First-principles data

Formula	Symmetry	Method	Remark	Result
diindium trisulfide	I41md	HSE06 hybrid DFT	-	volume of the conventional unit cell 624.0 Å³; number of formula units Z 4
CsBi2NbSe6	C2/m	SevenNet-l3i5 (machine-learned potential)	doubtful: it relaxed to a cell whose proportions differ from the given one's by over 8%	cell volume (40 atoms) 1433 Å³
PbAl2HfO6	Imm2	DFT (PBE)	-	unit cell volume 217.6 Å³; number of formula units Z 2
Y2PdCdAl4	Amm2	r2SCAN meta-GGA	-	unit cell volume 315.5 Å³; number of formula units Z 2; volume per atom 19.72 Å³
silicon monophosphide	R3m	rVV10	-	unit cell volume (hexagonal axes) 250.9 Å³; number of atoms in the cell 12
ordered Ga0.5In0.5N	R3m	PET-OMAD-S (machine-learned potential)	-	volume of the unit cell (hexagonal axes) 161.2 Å³; number of atoms in the cell 12
NaYRuH6	F-43m	DFT (PBEsol)	-	unit cell volume (Z = 4) 333.5 Å³; volume per atom 9.265 Å³
Cs5Te2Cl	Cmcm	DFT (PBE)	-	unit cell volume 2395 Å³; number of formula units Z 4
ThCr2Si2-type BaZn2P2	-	HSE06 hybrid DFT	-	cell volume V 214.7 Å³; number of formula units Z 2; volume per atom 21.47 Å³
Cs2PbI2Br2	I4/mmm	HSE06+D3	-	cell volume V (14 atoms) 639.0 Å³; volume per atom 45.64 Å³
Pd2IrPtGe4	Pm	DFT (PBEsol)	-	unit cell volume 126.0 Å³; number of formula units Z 1
Nb2Fe3Sn2	R3m	MACE-MPA-0 (machine-learned potential)	-	cell volume (hexagonal axes, 21 atoms) 329.1 Å³
α-BaZn2As2	Pnma	HSE06 hybrid DFT	-	volume of the unit cell (Z = 4) 468.2 Å³; volume per atom 23.41 Å³
Hf2Ge	I4/mcm	DFT (PBE)	-	volume of the conventional unit cell 235.6 Å³; number of atoms in the cell 12
NiMo	P4/mmm	DFT (PBEsol)	-	cell volume 25.47 Å³; number of formula units Z 1
CrZrSe3F	C2/m	r2SCAN+rVV10	-	unit-cell volume 3020 Å³; number of formula units Z 24